Computed values

crystal & theory & remark & result \\
\hline
largely disordered NiTa gate electrode on Al$_2$O$_3$ & r²SCAN & a learned potential made the glass; this method failed its lab check & effective work function of the metal on the dielectric 3.729 eV \\
crystalline Ti$_3$WN$_4$ gate electrode on HfO$_2$ & r²SCAN & a learned potential made the glass; this method failed its lab check & effective work function of the metal on the dielectric 3.752 eV \\
MoOs gate electrode on ZrO$_2$ & r²SCAN & a learned potential made the glass; this method failed a lab check: effective work function on HfO₂ & effective work function of the metal on the dielectric 4.161 eV \\
crystalline Ag3W on amorphous HfO2 with 4.5 O/nm² between them & r²SCAN & a learned potential made the glass; this method failed its lab check & effective work function of the metal on the dielectric 5.279 eV \\
crystalline Ru3Ni on amorphous ZrO2 with 7 O/nm² between them & r²SCAN & a learned potential made the glass; this method failed its lab check & effective work function of the metal on the dielectric 5.177 eV \\
AuNi on amorphous SiO2 & r²SCAN & a learned potential made the glass & effective work function of the metal on the dielectric 4.65 eV; metal work function after separation from the dielectric 4.99 eV; unrelaxed interfacial separation energy per unit area 0.180 J m⁻² \\